{"compound": "KAgGaF6", "space_group": "C2", "method": "r2SCAN shifted to the HSE06 gap", "direct absorption edge (α = 1 μm⁻¹) [eV]": 2.78, "computed E_onset − E_g [eV]": 0.08, "direct absorption edge (α = 10 μm⁻¹) [eV]": 4.57, "coefficient of direct absorption for 589 nm light [per μm]": 0.00, "maximum theoretical PV efficiency for a 0.5-micrometer-thick absorber (direct absorption only) [%]": 3.1}
{"compound": "Mg2HgSe3 (magnesium mercury selenide)", "space_group": "Cc", "method": "r2SCAN + spin-orbit coupling", "intrinsic electrical conductivity divided by the relaxation time at 900 K [×10¹⁸ per Ω m s]": 0.00019}
{"compound": "HfTi2Ni2Pd2As4", "space_group": "Pm", "method": "DFT-r2SCAN", "density of electronic states at ε_F [per eV per atom]": 0.16}
{"compound": "antiperovskite Sc3AlC", "space_group": "Pm-3m", "method": "DFT-r2SCAN", "remark": "metallic, and in good metals electrons carry most of the heat", "Pugh's ductility index (B/G)": 1.17, "P-wave velocity V_P [km s⁻¹]": 8.46, "transverse sound velocity [km s⁻¹]": 5.35, "Debye velocity [km s⁻¹]": 5.88, "θ_Debye [K]": 665, "κ_min [W/m·K]": 1.5}
{"compound": "Fm-3m PbF2(110) on I-42d AgInSe2(110)", "method": "r2SCAN+rVV10", "work of separation (WoS) [J/m2]": 0.616, "shortest interfacial contact distance [Å]": 2.11, "interfacial dipole shift [eV]": -0.914}
{"compound": "FrSb2S4", "space_group": "P-1", "method": "r2SCAN+rVV10", "CBM effective mass [m0]": 0.60}
{"compound": "K2RuCl4F2", "space_group": "C2/m", "method": "DFT-r2SCAN", "mean Ru spin magnetic moment including the spin polarization it induces [μ_B]": 2}
{"compound": "Mn3In5O12 (manganese indium oxide)", "space_group": "P-6m2", "method": "DFT-r2SCAN", "shear modulus μ [GPa]": 65, "Young's modulus [GPa]": 175}